{"formula": "ScInN2", "sg": "Pmmn", "xc": "r2SCAN", "cell volume [Å³]": 96.62, "number of formula units Z": 2}
{"formula": "KErH2", "sg": "P-3m1", "xc": "MACE-MPA-0 (machine-learned potential)", "cell volume [Å³]": 86.26, "number of formula units Z": 1}
{"formula": "CoAg4", "sg": "P-1", "xc": "SevenNet-0 (machine-learned potential)", "cell volume (5 atoms) [Å³]": 83.88}
{"formula": "Zr5Al2C3", "sg": "R-3m", "xc": "SevenNet-l3i5 (machine-learned potential)", "cell volume (hexagonal axes, Z = 3) [Å³]": 500.4}
{"formula": "Ni3Fe5AlCr3O15N", "sg": "Cm", "xc": "r2SCAN", "cell volume [Å³]": 562.8, "number of atoms in the cell": 56}
{"formula": "BBO", "sg": "R-3c", "xc": "r2SCAN+rVV10", "cell volume (hexagonal axes) [Å³]": 1745, "number of formula units Z": 18, "volume per atom [Å³]": 13.85}
{"formula": "Cd4S3Se", "sg": "P3m1", "xc": "Stillinger-Weber (force field)", "cell volume [Å³]": 204.2, "number of formula units Z": 1}
{"formula": "RbInI2", "sg": "Pnma", "xc": "HSE06+D3", "cell volume [Å³]": 668.6, "number of atoms in the cell": 16}
{"formula": "La2NiO4", "sg": "Cmce", "xc": "r2SCAN+U", "cell volume [Å³]": 382.2, "number of atoms in the cell": 28}
{"formula": "HfTiO4", "sg": "Pc", "xc": "r2SCAN", "cell volume (12 atoms) [Å³]": 128.1}
{"formula": "YSi3N5", "sg": "P21", "xc": "PBE", "cell volume (Z = 2) [Å³]": 218.7}
{"formula": "La2SmO3I3", "sg": "Cmme", "xc": "r2SCAN", "cell volume (36 atoms) [Å³]": 973.4, "volume per atom [Å³]": 27.04}
{"formula": "gamma-CsPbI3", "sg": "Pnma", "xc": "HSE06+D3", "cell volume [Å³]": 902.2, "number of atoms in the cell": 20}
{"formula": "Ho4Ni10Ga21", "sg": "C2/m", "xc": "r2SCAN", "cell volume (70 atoms) [Å³]": 1049}
{"formula": "Ti2GeN", "sg": "R-3m", "xc": "r2SCAN", "cell volume (hexagonal axes, Z = 3) [Å³]": 155.4, "volume per atom [Å³]": 12.95}
{"formula": "WRuNi2", "sg": "Cmmm", "xc": "GAM", "cell volume [Å³]": 101.6, "number of atoms in the cell": 8}